Formula  Space group  Method  Result
TaPt2Se5Te  Cm, monoclinic  BEEF-vdW  unit cell volume (Z = 2) 438.8 Å³
GeSc2SeTe3  Imm2, orthorhombic  GGA-PBEsol  unit cell volume 372.9 Å³; number of atoms in the cell 14; volume per atom 26.64 Å³
Ni-Bi compound NiBi2  P31m, trigonal  MACE-MPA-0 (machine-learned potential)  unit-cell volume 223.4 Å³; number of atoms in the cell 9; volume per atom 24.82 Å³
nickel zinc arsenide NiZnAs  F-43m, cubic  r²SCAN  cell volume 177.0 Å³; number of atoms in the cell 12
Mg-Ga-Al compound MgGa6Al2  C2/c, monoclinic  r²SCAN  cell volume V 656.3 Å³; number of atoms in the cell 36
vanadium telluride V5Te4  C2/m, monoclinic  r²SCAN  unit cell volume 403.9 Å³; number of formula units Z 2
K3BrCl2  P-3m1, trigonal  r²SCAN  unit cell volume (6 atoms) 196.3 Å³
iron cobalt palladium nitride Fe2CoPdN  P4/mmm, tetragonal  r²SCAN  cell volume V (Z = 1) 55.80 Å³
hafnium tin sulfide HfSnS4  Imma, orthorhombic  PET-MAD-S 1.6 (machine-learned potential)  cell volume V (Z = 4) 562.9 Å³
Cu3Au-type Pt3In  -  vdW-DF  unit cell volume (Z = 1) 70.49 Å³
Y-In compound Y5In3  P63/mcm, hexagonal  r²SCAN  unit cell volume (16 atoms) 470.7 Å³; volume per atom 29.42 Å³
SrMoPO2  P4/mmm  PET-MAD-S 1.6 (machine-learned potential)  cell volume (Z = 1) 78.36 Å³
titanium niobium sulfide TiNb3S8  P-3m1, trigonal  LDA  conventional cell volume (12 atoms) 213.2 Å³; volume per atom 17.76 Å³
Ca-La-Ir compound Ca2LaIr  Cmcm, orthorhombic  vdW-DF-cx  unit cell volume (16 atoms) 478.4 Å³
Sn5CdTe3Se3  P1  r²SCAN  conventional cell volume 365.3 Å³; number of atoms in the cell 12
silver bismuth fluoride AgBiF4  I41md, tetragonal  r²SCAN  unit cell volume 439.2 Å³; number of atoms in the cell 24
Sr2Au4ZnAgAl4  C2/m  r²SCAN  volume of the unit cell 503.5 Å³; number of atoms in the cell 24; volume per atom 20.98 Å³
ZnInGe  F-43m  r²SCAN  unit cell volume 268.3 Å³; number of atoms in the cell 12; volume per atom 22.36 Å³
La3Ti2Ge4N11  Pc, monoclinic  r²SCAN  cell volume V 584.4 Å³; number of formula units Z 2
Mg5Rh6Tl  Immm  r²SCAN  unit cell volume (Z = 2) 365.5 Å³; volume per atom 15.23 Å³
KZn2BO3Cl2  R32, rhombohedral  LDA  unit cell volume (hexagonal axes) 519.9 Å³; number of formula units Z 3
hafnium phosphide Hf3P  Cmcm, orthorhombic  r²SCAN  volume of the unit cell 306.0 Å³; number of formula units Z 4
lanthanum yttrium copper sulfide LaYCu2S4  P-3m1, trigonal  WC  volume of the conventional unit cell (8 atoms) 214.8 Å³
Ta-Mo compound TaMo5  Cmmm, orthorhombic  r²SCAN  volume of the conventional unit cell (Z = 2) 191.7 Å³
ordered Mg0.2Zn0.8O  Cmc21, orthorhombic  r²SCAN  cell volume V (40 atoms) 472.4 Å³
Ta-Nb-In-Sn compound Ta3Nb3InSn  R3, rhombohedral  GGA-PBE  cell volume V (hexagonal axes) 453.6 Å³; number of formula units Z 3
Y5SbP4  Immm  MACE-MPA-0 (machine-learned potential)  cell volume V 483.3 Å³; number of formula units Z 2
zinc oxide ZnO  P3m1, trigonal  GGA-PBEsol  unit cell volume (20 atoms) 235.3 Å³
ordered Zr0.25Ti0.75Ni2  Immm, orthorhombic  GGA-PBEsol  unit cell volume 299.5 Å³; number of atoms in the cell 24
francium rubidium titanium chloride FrRbTiCl6  F-43m, cubic  r²SCAN  unit cell volume 1093 Å³; number of atoms in the cell 36
TaNbO5  Cm  MACE-MPA-0 (machine-learned potential)  conventional cell volume 268.5 Å³; number of atoms in the cell 14; volume per atom 19.18 Å³
Mg2GeSiO6  R3  PBE+U  cell volume (hexagonal axes) 287.7 Å³; number of formula units Z 3